1. Cs2Rb3InCl6 (space group C2/m): r2SCAN+rVV10 magnitude of e²qQ/h at the In site 14.1 MHz, highest ν<sub>NQR</sub>(In) 2.24 MHz
2. BiIn<sub>2</sub>K<sub>2</sub>As (space group P4mm, tetragonal): r2SCAN+rVV10 bulk modulus 24 GPa
3. FePd3Al4 (space group P4/mmm): DFT (r2SCAN) volume per atom 14 A^3/atom
4. C<sub>6</sub>H<sub>4</sub>N<sub>2</sub>Se (space group P2<sub>1</sub>/c, monoclinic): r2SCAN+rVV10 shifted to the HSE06 gap energy at which direct absorption first reaches 1 per micrometre 4.38 eV, calculated absorption threshold measured from the band-gap energy 0.09 eV, energy at which direct absorption first reaches 10 per micrometre 4.57 eV, α<sub>direct</sub> at λ = 589 nm 0.00 per μm, theoretical maximum power conversion efficiency of a 0.5 μm thick solar cell from direct absorption 0.0 %
5. CrMn6Ge6 (space group P6/mmm): DFT (r2SCAN) (ρλ)_max (worst transport axis) 26.4 ×10⁻¹⁶ Ω m², transport spin polarization P<sub>t</sub> 21 %
6. glassy Hf<sub>0.56</sub>Sc<sub>0.44</sub>O<sub>x</sub>: r2SCAN+rVV10 (remark: a learned potential made the glass) mass density ρ<sub>m</sub> 7.28 g cm⁻³
7. Cu<sub>2</sub>Pd<sub>5</sub>V (space group I4/mmm, tetragonal): DFT (r2SCAN) DOS at the Fermi level 0.63 per eV per atom
8. zinc-blende BN(110)/Ag<sub>2</sub>SiO<sub>3</sub>(011) interface: r2SCAN+rVV10 with HSE06 band edges VBM of BN relative to Ag<sub>2</sub>SiO<sub>3</sub> 0.26 eV, CBM of BN relative to Ag<sub>2</sub>SiO<sub>3</sub> 4.03 eV